{"formula": "Na2ZrTeO6", "sg": "#14", "xc": "DFT-r2SCAN", "volume of the conventional unit cell [Å³]": 238.0, "number of atoms in the cell": 20}
{"formula": "tausonite (SrTiO3)", "xc": "PBE+U", "volume of the conventional unit cell [Å³]": 61.16, "number of atoms in the cell": 5, "volume per atom [Å³]": 12.23}
{"formula": "BaGa4Se7 (barium gallium selenide)", "sg": "#7", "xc": "DFT-PBE", "unit cell volume (24 atoms) [Å³]": 669.4}
{"formula": "HfZrTi2Ni4Si4", "sg": "#8", "xc": "DFT-PBEsol", "unit cell volume [Å³]": 342.6, "number of formula units Z": 2, "volume per atom [Å³]": 14.27}
{"formula": "NbN (niobium nitride)", "sg": "#186", "xc": "DFT-r2SCAN", "cell volume V (Z = 2) [Å³]": 52.51}
{"formula": "pyroxene CaMnGe2O6", "xc": "r²SCAN+U", "volume of the unit cell (Z = 4) [Å³]": 496.8}
{"formula": "hcp Cd", "xc": "AM05", "cell volume [Å³]": 42.37, "number of atoms in the cell": 2, "volume per atom [Å³]": 21.18}
{"formula": "chalcopyrite MgGeP2", "xc": "OFR2", "volume of the conventional unit cell [Å³]": 348.9, "number of atoms in the cell": 16}